Computed values

Within PBEsol, HfSiC$_{2}$ (Pmc2$_{1}$, No. 26) is found to have a conventional cell volume (8 atoms) of 99.92 Å³ and a volume per atom of 12.49 Å³. Within optB86b-vdW, Nb$_{3}$Se$_{5}$Cl$_{7}$ (P2$_{1}$/m, No. 11) is found to have a conventional cell volume of 740.7 Å³ and a number of atoms in the cell of 30. CoPdSe4 (P2/m) was studied in r2SCAN+rVV10, where its conventional cell volume (6 atoms) equals 112.7 Å³. Within SevenNet-0 (machine-learned potential), MgZnSn$_{2}$As$_{4}$ (C2, No. 5) is found to have a conventional cell volume (16 atoms) of 439.8 Å³. Within r2SCAN, TiAg4 (Immm) is found to have a conventional cell volume of 169.7 Å³ and a number of formula units Z of 2. Within LDA, ordered PtSe$_{1.5}$Te$_{0.5}$ (P3m1, No. 156) is found to have a conventional cell volume of 126.8 Å³ and a number of atoms in the cell of 6. Within r2SCAN, NaCl-type terbium mononitride is found to have a conventional cell volume (Z = 4) of 119.5 Å³. Within PBEsol, K$_{2}$TaBr$_{4}$I$_{2}$ (I4/mmm, No. 139) is found to have a conventional cell volume (Z = 2) of 603.6 Å³. Within PBEsol, Ga$_{2}$InAsSb$_{2}$ (I-4m2, No. 119) is found to have a conventional cell volume (Z = 2) of 274.5 Å³ and a volume per atom of 22.87 Å³. Within r2SCAN+rVV10, Rb$_{4}$ZrTe$_{4}$ (P4$_{2}$/nmc, No. 137) is found to have a conventional cell volume of 822.8 Å³, a number of formula units Z of 2 and a volume per atom of 45.71 Å³. NaGeB3 (R-3m) was studied in r2SCAN, where its conventional cell volume (hexagonal axes) equals 370.2 Å³ and its number of atoms in the cell equals 30. Within r2SCAN+U, BaMn$_{2}$Fe$_{4}$O$_{11}$ (Cc, No. 9) is found to have a conventional cell volume of 784.8 Å³ and a number of atoms in the cell of 72.